r2SCAN+rVV10 gives monoclinic Ca5Si2N6 (C2/c, monoclinic) a heat of formation of -1.4 eV atom⁻¹.

GGA-PBEsol gives MgCd3S4 (R3m) (remark: without LO-TO splitting) a highest optical phonon frequency at Γ of 360 1/cm.

r²SCAN gives tetragonal Hf2Co2Ir (P4/mbm, tetragonal) a nearest-neighbour Co–Co distance of 2.25 Å, a closest Hf–Co contact distance of 2.50 Å and a closest Co–Ir contact distance of 2.74 Å.

r2SCAN+SOC gives BaCaIr2Ge6 (Amm2) (at 12 GPa) an average DOS within approximately ±0.2 eV of the Fermi level of 0.339 states/eV per atom.